First-principles data

TlGaBr4 [P21/c, #14] was studied in r2SCAN+rVV10 shifted to the HSE06 gap, where its energy at which direct absorption first reaches 1 per micrometre equals 4.77 eV, its theoretical absorption edge offset above Eg equals 0.16 eV, its energy at which direct absorption first reaches 10 per micrometre equals 5.06 eV, its coefficient of direct absorption for 589 nm light equals 0.00 per μm and its maximum theoretical PV efficiency for a 0.5-micrometer-thick absorber (direct absorption only) equals 0.0 %.